Simulation summary

Within r2SCAN+rVV10, C16H10N4 [P-1, #2] is found to have an effective electron mass at 12° to the [11−1] direction of 0.74 m_0, an electron m* at 19° relative to the a axis of 2.2 m_0 and an effective electron mass at 3° to the [011] direction of 11 m_0.
Within r2SCAN+rVV10, ordered MgTe0.25Se0.5S0.25 [P-4m2, #115] is found to have an effective mass of conduction electrons within the a–b plane of 0.25 m_0 and an electron mass parallel to the c-axis of 0.24 m_0.